- beta-NaFeO2-type CdGeN$_{2}$, holes: r2SCAN+SOC thermopower at 900 K for a doping level of 1e+18 cm⁻³ 836 uV/K, thermopower at 900 K for a doping level of 1e+19 cm⁻³ 643 uV/K, thermopower at 900 K for a doping level of 1e+20 cm⁻³ 445 uV/K, thermopower at 900 K for a doping level of 1e+21 cm⁻³ 248 uV/K
- rhombohedral SmCsS$_{2}$ (R$\bar{3}$m, No. 166), conduction-band electrons: HSE06 thermopower at 900 K for a doping level of 1e+18 cm⁻³ -658 uV/K, thermopower at 900 K for a doping level of 1e+19 cm⁻³ -460 uV/K, thermopower at 900 K for a doping level of 1e+20 cm⁻³ -266 uV/K, thermopower at 900 K for a doping level of 1e+21 cm⁻³ -101 uV/K
- monoclinic ZnCdTe$_{2}$ (Cm, No. 8), holes: r2SCAN+SOC thermopower at 900 K for a doping level of 1e+18 cm⁻³ 619 uV/K, thermopower at 900 K for a doping level of 1e+19 cm⁻³ 423 uV/K, thermopower at 900 K for a doping level of 1e+20 cm⁻³ 236 uV/K, thermopower at 900 K for a doping level of 1e+21 cm⁻³ 84 uV/K
- monoclinic SrCaO$_{4}$ (C2/m, No. 12), conduction-band electrons: r2SCAN+SOC thermopower at 900 K for a doping level of 1e+18 cm⁻³ -744 uV/K, thermopower at 900 K for a doping level of 1e+19 cm⁻³ -546 uV/K, thermopower at 900 K for a doping level of 1e+20 cm⁻³ -347 uV/K, thermopower at 900 K for a doping level of 1e+21 cm⁻³ -153 uV/K
- tetragonal Sr$_{5}$Te$_{4}$Se (I4/mmm, No. 139), conduction-band electrons: r2SCAN+SOC thermopower at 900 K for a doping level of 1e+18 cm⁻³ -625 uV/K, thermopower at 900 K for a doping level of 1e+19 cm⁻³ -427 uV/K, thermopower at 900 K for a doping level of 1e+20 cm⁻³ -235 uV/K, thermopower at 900 K for a doping level of 1e+21 cm⁻³ -81 uV/K
- m-MgB$_{12}$C$_{2}$, conduction-band electrons: r2SCAN+SOC thermopower at 900 K for a doping level of 1e+18 cm⁻³ -637 uV/K, thermopower at 900 K for a doping level of 1e+19 cm⁻³ -441 uV/K, thermopower at 900 K for a doping level of 1e+20 cm⁻³ -263 uV/K, thermopower at 900 K for a doping level of 1e+21 cm⁻³ -122 uV/K
- 2H-WS2 (P63/mmc), electrons: HSE06+SOC thermopower at 900 K for a doping level of 1e+18 cm⁻³ -754 uV/K, thermopower at 900 K for a doping level of 1e+19 cm⁻³ -556 uV/K, thermopower at 900 K for a doping level of 1e+20 cm⁻³ -358 uV/K, thermopower at 900 K for a doping level of 1e+21 cm⁻³ -168 uV/K
- HfTiO4 (Cmmm), electrons: r2SCAN+SOC thermopower at 900 K for a doping level of 1e+18 cm⁻³ -806 uV/K, thermopower at 900 K for a doping level of 1e+19 cm⁻³ -608 uV/K, thermopower at 900 K for a doping level of 1e+20 cm⁻³ -411 uV/K, thermopower at 900 K for a doping level of 1e+21 cm⁻³ -222 uV/K
- tetragonal HgMgSi$_{2}$As$_{4}$ (I$\bar{4}$, No. 82), conduction-band electrons: r2SCAN+SOC thermopower at 900 K for a doping level of 1e+18 cm⁻³ -475 uV/K, thermopower at 900 K for a doping level of 1e+19 cm⁻³ -292 uV/K, thermopower at 900 K for a doping level of 1e+20 cm⁻³ -150 uV/K
- ScSnSe3 (Cmc21), electrons: r2SCAN+SOC (remark: The undoped crystal's own electrons and holes change the coefficient by 10 μV/K or more up to 10²⁰ per cm³ at 300 K, up to 10²¹ at 600 K and up to 10²¹ at 900 K, and the second set's often at heavier doping and lower temperature too. Those values, of which some even have their sign reversed, hang on the overlap, and on giving electrons and holes the same relaxation time. r2SCAN can close a real gap. HSE06 gives these bands no gap) thermopower at 900 K for a doping level of 1e+18 cm⁻³ 1 uV/K, thermopower at 900 K for a doping level of 1e+19 cm⁻³ 1 uV/K, thermopower at 900 K for a doping level of 1e+20 cm⁻³ 1 uV/K, thermopower at 900 K for a doping level of 1e+21 cm⁻³ 4 uV/K
- monoclinic NbLaO$_{4}$ (P2/c, No. 13), conduction-band electrons: r2SCAN+SOC thermopower at 900 K for a doping level of 1e+18 cm⁻³ -789 uV/K, thermopower at 900 K for a doping level of 1e+19 cm⁻³ -591 uV/K, thermopower at 900 K for a doping level of 1e+20 cm⁻³ -393 uV/K, thermopower at 900 K for a doping level of 1e+21 cm⁻³ -202 uV/K
- monoclinic Na(C$_{2}$H$_{5}$O$_{2}$N)(NO$_{3}$) (Cc, No. 9), holes: HSE06+SOC thermopower at 900 K for a doping level of 1e+18 cm⁻³ 762 uV/K, thermopower at 900 K for a doping level of 1e+19 cm⁻³ 564 uV/K, thermopower at 900 K for a doping level of 1e+20 cm⁻³ 365 uV/K, thermopower at 900 K for a doping level of 1e+21 cm⁻³ 165 uV/K
- orthorhombic Sr$_{3}$Se$_{2}$S (Immm, No. 71), conduction-band electrons: HSE06+SOC thermopower at 900 K for a doping level of 1e+18 cm⁻³ -630 uV/K, thermopower at 900 K for a doping level of 1e+19 cm⁻³ -433 uV/K, thermopower at 900 K for a doping level of 1e+20 cm⁻³ -240 uV/K, thermopower at 900 K for a doping level of 1e+21 cm⁻³ -84 uV/K
- trigonal AlAgCaF$_{6}$ (P$\bar{3}$1c, No. 163), conduction-band electrons: HSE06+SOC thermopower at 900 K for a doping level of 1e+18 cm⁻³ -572 uV/K, thermopower at 900 K for a doping level of 1e+19 cm⁻³ -375 uV/K, thermopower at 900 K for a doping level of 1e+20 cm⁻³ -190 uV/K
- triclinic Ba$_{4}$Si$_{2}$Te$_{5}$Se$_{3}$ (P1, No. 1), holes: HSE06+SOC thermopower at 900 K for a doping level of 1e+18 cm⁻³ 616 uV/K, thermopower at 900 K for a doping level of 1e+19 cm⁻³ 419 uV/K, thermopower at 900 K for a doping level of 1e+20 cm⁻³ 230 uV/K, thermopower at 900 K for a doping level of 1e+21 cm⁻³ 77 uV/K
- α-CsHF$_{2}$, conduction-band electrons: HSE06+SOC thermopower at 900 K for a doping level of 1e+18 cm⁻³ -551 uV/K, thermopower at 900 K for a doping level of 1e+19 cm⁻³ -354 uV/K, thermopower at 900 K for a doping level of 1e+20 cm⁻³ -169 uV/K